Computed values

## Na₂LiGaI₄ [P2/m]
r2SCAN+rVV10 results
unit cell volume (Z = 1): 256.5 Å³
volume per atom: 32.06 Å³

## rhombohedral K₂Sn₂O₃ [R3̄m]
DFT-LDA results
unit cell volume (hexagonal axes, 21 atoms): 413.0 Å³

## Rb3GdCl6 [P21/c]
r2SCAN+rVV10 results
unit cell volume: 668.2 Å³
number of atoms in the cell: 20
volume per atom: 33.41 Å³

## BaHf₆N₉ [P3̄1m]
r²SCAN results
unit cell volume (16 atoms): 251.5 Å³